Simulation summary

* CaMgNiF6 (P-31c): r2SCAN+U shear modulus 37.0 GPa, Young's modulus 96.8 GPa, Poisson ratio 0.31, density 3.48 g/cm³, hydrostatic bulk modulus 82.8 GPa, universal anisotropy index 0.77